{"formula": "AlAsO4", "sg": "Cmmm, no. 65", "xc": "vdW-DF-cx", "remark": "doubtful: it includes the strain energy of another functional's geometry", "ΔEf [eV/atom]": -1.97, "measured": "AlAsO4 (P3121): formation enthalpy -1431.1 kJ/mol (298.15 K)"}
{"formula": "B2 PuSe", "xc": "BLYP", "C12 [GPa]": 34.78, "C44 [GPa]": 19.39, "maximum site-projected spin moment [μ_B]": 5.684, "ν_VRH": 0.314, "polycrystalline longitudinal elastic wave velocity vl [km/s]": 2.920, "transverse elastic wave velocity in the polycrystal [km/s]": 1.519}
{"formula": "BaBiAsO6", "sg": "P312, no. 149", "xc": "HSE06 hybrid DFT", "electron effective mass [mₑ]": 0.50}
{"formula": "ordered TiTe0.5Se1.5", "sg": "Pm, no. 6", "xc": "r2SCAN+rVV10", "reflectance dip wavelength [nm]": 520, "reflectance at the dip minimum [%]": 30}
{"formula": "Li6YLuAs4", "sg": "C2/m, no. 12", "case": "under biaxial strain of +1% in the (100) plane", "xc": "DFT (PBEsol)", "volume per atom [Å³ per atom]": 16.9}
{"formula": "CrCoPt6", "sg": "P4/mmm, no. 123", "xc": "r2SCAN meta-GGA", "crystal density [g/cm3]": 18.2}
{"formula": "HfSiO4", "sg": "I41/amd", "case": "N on O's site next to interstitial H", "xc": "HSE06 hybrid DFT", "remark": "N_O–H_i(+6) may not be converged; the host may rearrange around N_O–H_i(+6)", "metastable (6+/5+) CTL above the VBM [eV]": 0.93, "metastable (6+/5+) CTL below the CBM [eV]": 6.31}
{"formula": "Y6CrSi2S14", "sg": "P1, no. 1", "xc": "r2SCAN meta-GGA", "E(VB) − E(VB−1) in the spin channel of the valence-band maximum [eV]": 1.28}
{"formula": "ordered PtCd0.5Zn0.5", "sg": "P4/mmm, no. 123", "case": "hole-type charge carriers", "xc": "r2SCAN with spin–orbit coupling", "remark": "The undoped crystal's own electrons and holes change the coefficient by 10 μV/K or more up to 10²¹ per cm³ at 300 K, up to 10²¹ at 600 K and up to 10²¹ at 900 K, and the second set's often at heavier doping and lower temperature too. Those values hang on the overlap, and on giving electrons and holes the same relaxation time", "peak τ-scaled power factor σS²/τ at 300 K [×10¹⁰ W/(m K² s)]": 0.026, "peak τ-scaled power factor σS²/τ at 600 K [×10¹⁰ W/(m K² s)]": 0.032, "peak τ-scaled power factor σS²/τ at 900 K [×10¹⁰ W/(m K² s)]": 0.010}
{"formula": "Na3Tl3FeO8", "sg": "C2/m, no. 12", "xc": "r2SCAN shifted to the HSE06 gap", "n(0)": 2.16, "clamped-ion dielectric permittivity ε(∞)": 4.66, "n at 589 nm": 2.29, "double refraction at long wavelengths": 0.350, "589 nm birefringence": 0.431, "threshold energy for direct absorption of 1 per micrometer [eV]": 2.85}
{"formula": "ScSe2", "sg": "P4/nmm, no. 129", "xc": "LAK", "average DOS within approximately ±0.4 eV of the Fermi level [states/eV per atom]": 0.170}
{"formula": "Fm-3m Ag(110) on Cmcm Al2TiO5(010)", "xc": "r2SCAN+rVV10", "remark": "this method failed a lab check: work of separation", "interface separation energy [J/m2]": 0.73}
{"formula": "C8H7KO2S", "sg": "P21/c, no. 14", "xc": "r2SCAN+rVV10", "energy above hull (E_hull) [meV/atom]": 198, "E_coh per atom [eV/atom]": 4.93, "crystal density [g/cm3]": 1.63}
{"formula": "RbKSnBr4", "sg": "I4mm", "xc": "r2SCAN+rVV10", "energy above hull (E_hull) [meV/atom]": 87, "E_coh per atom [eV/atom]": 3.02, "crystal density [g/cm3]": 3.39, "spin-orbit-corrected formation energy per atom [eV/atom]": -1.426}
{"formula": "Fe5Pt", "sg": "Cmmm, no. 65", "xc": "TM", "computed band gap [eV]": 0.00}
{"formula": "BaMg2PtZn", "sg": "I4mm, no. 107", "xc": "r2SCAN meta-GGA", "bulk modulus B [GPa]": 46}